Dy_Ca in CaAgSbTe3 (space group P21/m, no. 11) (in the growth that favours it most) was studied in r2SCAN+rVV10 with HSE06 band edges, where its E_form at the VBM (q = +1) equals -0.25 eV and its E_form at the VBM (q = -1) equals 1.79 eV.